DFT results

Q: What does r²SCAN+rVV10 give for Cs2Rb3CuSb2 [R-3m]?
A: The m* of holes parallel to the (001) plane is 2.1 m0 and the hole effective mass along the c axis is 3.2 m0.

Task: estimate the HSE06 + spin-orbit coupling result for holes in CaLa2Ta2N6 [I4/mmm].
Answer: Seebeck coefficient α for a doping density of 1e+18/cm³ at 300 K 515 uV/K, Seebeck coefficient α for a doping density of 1e+19/cm³ at 300 K 317 uV/K, Seebeck coefficient α for a doping density of 1e+20/cm³ at 300 K 123 uV/K and Seebeck coefficient α for a doping density of 1e+21/cm³ at 300 K 34 uV/K

Task: estimate the HSE06 hybrid DFT result for RbAmCl6 [C2/m].
Answer: calculated smallest direct gap 1.46 eV

Q: What does r2SCAN meta-GGA give for MgHf2N3 [Immm]?
A: The K_0 is 237 GPa.